Computed values

According to r²SCAN, Cu12ZnAl2GeS16 (I-42m) has an incompressibility of 87 GPa.
According to r²SCAN, LaMg2Zn3 (P6/mmm) has a plasma frequency ωp of 4.16 eV, a root-mean-square Fermi velocity of 5.83 ×10⁵ m/s, a ρ0λ product of 17.4 ×10⁻¹⁶ Ω m², an ωp,min of 3.99 eV, a ħω_p (max) of 4.47 eV and a product of resistivity and electron mean free path along the most favourable axis of 15.2 ×10⁻¹⁶ Ω m².
According to r2SCAN on a learned potential's paths, Pd migration by the interstitial mechanism in ZrPdSi (Pnma) (path: the easiest) has a diffusion energy barrier of 0.98 eV.
According to r2SCAN+rVV10, Bi2Ge2Se5 (P-3m1) has an electron effective mass of 0.21 m₀.
According to HSE06, KAgCoBr4 (I-4) has a largest sphere-integrated Co moment magnitude of 2.64 Bohr magnetons.
At the r²SCAN level, Cu migration by the interstitial mechanism in SnO2 (P42/mnm) (rutile, charge +1) shows a migration barrier Em in the [0 0 1] direction of 0.07 eV and an upper-bound migration barrier for 3D percolation of 1.44 eV.
According to r²SCAN, ordered Sr0.5Ca0.5HfO3 (Imm2) has a r2SCAN band gap without spin-orbit coupling of 4.70 eV.
At the r²SCAN level, RuRh2Ag (P4/mmm) shows an in-plane ρλ product of 5.370 10⁻¹⁶ Ω m² and a bulk resistivity × MFP, c direction of 9.448 10⁻¹⁶ Ω m².
At the r2SCAN+rVV10 level, BaAl2SnS6 (C2/c) (temp. 300 K) shows a κph ∥ a of 1.8 W/m-K, a lattice contribution to the b-axis thermal conductivity of 1.7 W/m-K and a lattice thermal conductivity κl in the c direction of 2.5 W/m-K.
At the r²SCAN level, Ca2Cu3SbO6 (R-3c) shows a volume of 14 Å^3/atom.
At the r2SCAN shifted to the HSE06 gap level, BaHf2O5 (C2/m) shows a direct absorption onset at α = 1 μm⁻¹ of 5.80 eV, a calculated E_onset − Eg of 0.69 eV, a direct absorption onset at α = 10 μm⁻¹ of 6.49 eV, an optical absorption coefficient for vertical transitions at a wavelength of 589 nm of 0.00 per μm and a limiting efficiency of a 0.5-micrometre-thick solar cell based on the direct absorption spectrum of 0.0 %.
At the r²SCAN level, MgTiNi2Bi2 (I-42d) shows a density-of-states mass of conduction electrons of 3.2 m₀, an electron effective density of states (Nc) at 300 K of 1.4e+20 per cm³, a gap to the next-higher conduction band of 0.00 eV, an effective mass (holes) of 0.77 m₀, a hole DOS effective mass of 0.83 m₀ and an effective valence band density of states (300 K) of 1.9e+19 per cm³.
According to PBEsol, MgFePdPt (Pmmm) ((1,1) superlattice) (remark: doubtful) has a spin-orbit-induced magnetic anisotropy energy (positive for an easy axis) of 0.106 meV per atom and a K_MCA (> 0 for an easy axis) of 1.177 MJ/m³.
At the PBEsol+DMFT level, Zr2VTa (R-3m) (remark: not the ground state) shows a calculated band gap Eg of 0.0 eV.
At the r²SCAN level, YNiAs (P63mc) (constrained to the YPdAs lattice) shows a lowest zone-centre optic mode frequency (negative when imaginary) of 40.76 cm^-1.
According to r²SCAN, HfAu3Al (Pm-3m) has a Re(ε) at 633 nm of -8.0 and an imaginary part of the dielectric function at 633 nm of 10.
At the r²SCAN level, Sc4Au5Al (P4/mmm) shows a volume of 19 Å^3/atom.
At the r2SCAN with HSE06 band edges level, interstitial Si in C-type Lu2Si2O7 (Δμ at the growth limit of lowest defect ΔHf) (remark: further charges may be stable) shows a defect formation energy at the valence band maximum (q = -2) of 15.88 eV.
According to r²SCAN, Sc2Pd2Ge (C2/c) has a dip position in the reflection spectrum of 430 nm and a minimum reflectance of the dip of 42 %.
At the phonons alone in r2SCAN, at 300 K level, Ca4SiAs (P4/mmm) shows an electron mean free path λ at 300 K (r2SCAN, with any SOC correction) of 6.1 nm and an intrinsic (phonon-limited) resistivity ρe-ph at T = 300 K (r²SCAN plus SOC correction, if any) of 54.15 micro-ohm cm.
According to r2SCAN with spin–orbit coupling, p-type conduction in RbSmO2 (R-3m) has a 900 K Seebeck coefficient when doped to 1e+18 carriers per cubic centimeter of 916 μV K⁻¹, a 900 K Seebeck coefficient when doped to 1e+19 carriers per cubic centimeter of 718 μV K⁻¹, a 900 K Seebeck coefficient when doped to 1e+20 carriers per cubic centimeter of 519 μV K⁻¹ and a 900 K Seebeck coefficient when doped to 1e+21 carriers per cubic centimeter of 322 μV K⁻¹.
According to HSE06, MgThUO6 (P-31c) has a calculated band gap Eg of 3.7 eV.
At the HSE06 level, Ba3CdIrO6 (R-3c) shows a calculated band gap Eg of 1.3 eV.
At the PBEsol level, anti-ThCr2Si2-type Er2BiO2 (I4/mmm) shows a volume of 20 Å^3/atom.
At the r²SCAN level, BaGd2PtO5 (P4/mbm) (temp. 600 K) shows a phonon thermal conductivity in the a direction inside one 100 nm grain of 1.5 W/m-K, a single-grain lattice thermal conductivity κl (b axis, 100 nm grain) of 1.5 W/m-K and a lattice contribution to the thermal conductivity along c within one grain of size 100 nm of 2.0 W/m-K.
At the a learned potential level, a-Si0.7Sc0.3OxNy (N/(N+O) = 0.06) shows a ρ_mass of 2.659 g/cm^3, an atomic number density of 72.620 atoms/nm³ and an average coordination number of the cations of 4.441.
According to r²SCAN, Y5Ir4Sn (P4/mmm) has a C_abs/V of a small sphere in water (400–700 nm) of 21 μm²/μm³ and a C_abs/V of a small sphere in water (700–1350 nm) of 4.6 μm²/μm³.
At the HSE06 level, the AlInAs2(001) [zincblende (100)]/CuAlTe2(001) heterojunction, lattice match 4 (remark: not checked against measurements) shows a valence band step from the substrate to the film of -0.57 eV and a conduction band step from the substrate to the film of -1.27 eV.
According to HSE06, Nb3Te4 (P63/m) has a calculated band gap with SOC of 0.00 eV. Experimentally, it has a band gap of 0 eV (Nb3Te4 type, a metal, no gap).
According to r2SCAN+U, Ba4Mo2ReO12 (R-3m) has a stabilisation energy of the lowest-energy order found (collinear or non-collinear) with respect to the candidate's own magnetic order of 13.6 meV per magnetic atom, a noncollinear stabilization energy with the crystal structure held fixed of 9.0 meV per magnetic atom, an angle between the nearest non-collinear spins of 120 deg, an energy gain of noncollinear order over the lowest collinear state of 9.0 meV per magnetic atom, a noncoplanar stabilization energy relative to the most stable coplanar or collinear spin configuration of 0.0 meV per magnetic atom and a stabilization energy of the lowest collinear or noncollinear state relative to the ferromagnet of 124 meV per magnetic atom.
According to r2SCAN+U, the (12-32) surface of Nd14O20Se (P-3) (remark: may be polar) has an E_surf of 1.0 J m⁻².
According to r²SCAN, Ni7GeSb2P2 (I4/mmm) has a shortest Ni–P bond length of 2.18 Å, a shortest Ni–Ge bond length of 2.52 Å, a first-neighbor distance r(Ni–Ni) of 2.52 Å and a shortest Ni–Sb bond length of 2.57 Å.